Computed values

Compound, Space group, Method, Unit cell volume (Z = 4) [Å³]
HgZn₂SeS₂, Cmc2₁, r2SCAN+rVV10, 531.8